First-principles data

tetragonal NbAg2Cu in P4/mmm by hybrid DFT (HSE06) (remark: another spin order may be lower) → magnetic moment per formula unit 3.26 μB
orthorhombic Pt3Se2Br2 in Immm by r²SCAN+rVV10 → magnetic moment 0.00 μB/formula unit
hexagonal TaNi7 in P-6m2 by DFT (r2SCAN) → total spin moment 0.00 μB/formula unit
rhombohedral Sb2O3F3 in R32 by DFT (r2SCAN) → net magnetic moment 0.00 μB/formula unit
trigonal Rb2CeCrO4 in P-3m1 by r²SCAN+U → magnetic moment per formula unit 4.0 μB
Hf2N2Te in P-3m1 by DFT (r2SCAN) → magnetic moment 0.00 μB/formula unit
tetragonal LaTcO5 in P4/nmm by DFT (r2SCAN) → total magnetic moment 0.00 μB/formula unit
monoclinic Bi2IrO5 in P21/c by r²SCAN+rVV10 → magnetic moment 0.00 μB/formula unit
orthorhombic MnZnF4 in P21212 by DFT (r2SCAN) (remark: another spin order may be lower) → net magnetic moment 5.00 μB per formula unit
Ge2SiAs4 in I-4 by DFT (r2SCAN) → net magnetic moment 0.00 μB/formula unit
Bi2SnSe4 in R-3m by r²SCAN+rVV10 → net moment 0.00 μB/formula unit
triclinic Pt7Sn8RuS8 in P1 by DFT (r2SCAN) → magnetic moment per formula unit 0.00 μB